{"compound": "Gd₂S₂Te", "space_group": "P3̄m1", "method": "SOGGA", "unit cell volume [Å³]": 129.0, "number of formula units Z": 1}
{"compound": "FeMg₆Ge₂", "space_group": "P6̄2m", "method": "AM05", "unit cell volume (Z = 1) [Å³]": 167.9, "volume per atom [Å³]": 18.65}